DFT results

AgBS2O8 (space group P4/ncc) / r2SCAN meta-GGA / hole mass (in the ab plane) 10 m_e / hole mass (along c) 19 m_e
Co6PtGe4 (space group P3m1) / r2SCAN meta-GGA / net magnetic moment 0.56 μB per atom
UVB4 (space group Pbam) / r2SCAN meta-GGA / states at the Fermi level 0.45 per eV per atom
Ag2HgGeTe2S2 (space group Fmm2) / r²SCAN with spin–orbit coupling (remark: The undoped crystal's own electrons and holes change the coefficient by 10 μV/K or more up to 10¹⁹ per cm³ at 300 K, up to 10²⁰ at 600 K and up to 10²⁰ at 900 K, and the second set's often at heavier doping and lower temperature too. Those values, of which some even have their sign reversed, hang on the overlap, and on giving electrons and holes the same relaxation time. r2SCAN can close a real gap. HSE06 gives these bands a gap of 0.43 eV) / undoped conductivity over relaxation time (a, 300 K) 0.91 ×10¹⁸ per Ω m s / undoped conductivity over relaxation time (a, 600 K) 2.9 ×10¹⁸ per Ω m s / undoped conductivity over relaxation time (a, 900 K) 6.7 ×10¹⁸ per Ω m s / undoped conductivity over relaxation time (b, 300 K) 0.84 ×10¹⁸ per Ω m s / undoped conductivity over relaxation time (b, 600 K) 2.4 ×10¹⁸ per Ω m s / undoped conductivity over relaxation time (b, 900 K) 4.9 ×10¹⁸ per Ω m s
ScMg3Au12 (space group P4/mmm) / r2SCAN meta-GGA / calculated band gap 0.00 eV
Sr2FeIrO6 (space group P21/c) / HSE06 hybrid DFT / calculated band gap 0.00 eV
Mg2Ni4C (space group I41/amd) / r2SCAN meta-GGA / mean Bader basin volume (Mg) 5.4 Å³ / mean Bader basin volume (Ni) 15.5 Å³ / mean Bader basin volume (C) 8.2 Å³
alpha-Al2O3, La–Mg defect pair (La_Al–Mg_Al) / r2SCAN meta-GGA / transition level above valence band (0/-1) 0.92 eV
tetragonal Zr2Si(101)/orthorhombic Zr3AlN(021) / r²SCAN+rVV10 / work of separation 3.30 J/m² / shortest distance across 2.48 Å / contact potential -0.73 eV
Ba2Ir2Ga2B (space group C2/m), (20-1) facet, top layer Ga, then Ir / r2SCAN meta-GGA / surface energy 0.82 J/m²
ferrite (Fe), at 300 K / r2SCAN meta-GGA / cubic forces at classical thermal displacements percent of harmonic 12 / four phonon percent of heat carrying phonons scattering 18 / tunnelling percent of conductivity 0.00
NaTl2PuCl6 (space group P21/c) / r²SCAN+U / formation energy -1.89 eV per atom